{"formula": "Ti5Co4Pt", "sg": "P4/mmm, tetragonal", "xc": "r2SCAN", "remark": "other calculations of this phase find no net moment", "net moment per formula unit [μB]": 3.24}
{"formula": "Sr2FeAuO6", "sg": "R-3, rhombohedral", "xc": "HSE06", "remark": "not the ground state", "net moment per formula unit [μB]": 5.0}